| compound | symmetry | system | functional | remark | result |
|---|---|---|---|---|---|
| a-Ge35Te27Se38 | - | - | r2SCAN+rVV10 | a learned potential made the glass; this method failed its lab check; its conductivities tend to be low | AF thermal conductivity at 600 K 0.140 W/(m K) |
| cubic AlTi4Te8 | F-43m, No. 216 | - | r2SCAN+rVV10 | - | ρ_calc 5.76 g/cm^3; formation energy with respect to competing phases 7 meV atom⁻¹; cohesive energy 4.13 eV atom⁻¹ |
| MgIn2Po4 | I-42m | (101) surface, 5.7 Å film | hybrid DFT (HSE06) | - | surface IP 5.59 eV |
| Nb2VCo9 | P4/mmm | - | DFT (r2SCAN) | - | μ_Nb -0.33 μB; μ_V -1.12 μB |
| monoclinic Cu2NiSiO4 | P2/m, No. 10 | - | DFT (r2SCAN) | - | lowest optical-branch frequency at the BZ center (negative for an imaginary mode) 89.58 cm⁻¹ |
| amorphous Hf36Al33Si31 oxide | - | - | r2SCAN+rVV10 | a learned potential made the glass; this method failed its lab check; its conductivities tend to be low | AF thermal conductivity at 600 K 0.905 W/(m K) |
| orthorhombic VCr3B2 | Fmm2, No. 42 | uniaxial [001] strain of +1.6% | DFT (PBEsol) | - | lowest optical-branch frequency at the BZ center (negative for an imaginary mode) -114.5 cm⁻¹ |
| orthorhombic Cu5Au6Ga | Immm, No. 71 | - | DFT (r2SCAN) | - | average Bader volume of Cu 11.0 Å3; average Bader volume of Au 18.5 Å3; average Bader volume of Ga 11.7 Å3 |
| YMgZn2 | Fm-3m | - | DFT (r2SCAN) | - | mean atomic volume 19.5 Å3/atom |
| tetragonal Ag2BeSiSe4 | I-4, No. 82 | v_Ag defect, 2c site (0, 0.5, 0.25) | r2SCAN with HSE06 band edges | - | (0/-) charge transition level above the VBM 0.09 eV; (0/-) charge transition level below the CBM 2.35 eV |
| monoclinic La2Ru2Si2C | C2/m, No. 12 | - | DFT (r2SCAN) | - | imaginary dielectric function ε2 (interband only) at 0.5 eV 40; imaginary dielectric function ε2 (interband only) at 0.75 eV 31; imaginary dielectric function ε2 (interband only) at 1 eV 22; imaginary dielectric function ε2 (interband only) at 1.25 eV 19; imaginary dielectric function ε2 (interband only) at 1.5 eV 18; imaginary dielectric function ε2 (interband only) at 2 eV 15 |
| Zr5ZnSn3 | P63/mcm | - | DFT (r2SCAN) | - | bulk elastic modulus 115 GPa |
| rhombohedral HfNb2Au6 | R-3m, No. 166 | - | DFT (r2SCAN) | - | bulk elastic modulus 177 GPa |
| rhombohedral Rh2AuSi4 | R-3m, No. 166 | - | DFT (r2SCAN) | - | reflectivity (450 nm) 44 %; reflectivity (550 nm) 43 %; reflectivity (633 nm) 47 %; reflectivity (650 nm) 48 % |
| orthorhombic In3Al2NP4 | Imm2, No. 44 | - | GFN1-xTB (tight binding) | - | θD^el 323.5 K |
| La2RuAu | P4/mmm | - | DFT (r2SCAN) | - | absorption cross section per unit volume of a small sphere in water from 400 to 700 nm 14 μm²/μm³; absorption cross section per unit volume of a small sphere in water from 700 to 1350 nm 5.7 μm²/μm³ |